Computed values

1. YZrZn2 [Fm-3m, #225]: rev-vdW-DF2 lowest optical phonon at the zone centre (negative if imaginary) 126.6 cm⁻¹
2. Hf2SnC MAX phase [P6_3/mmc, #194], Sn(3d) photoemission peak, reference: white tin, in space group 141: r2SCAN binding energy from the Fermi level 485.08 eV, binding energy shift 0.18 eV, initial state part of the shift 0.06 eV, screening part of the shift 0.12 eV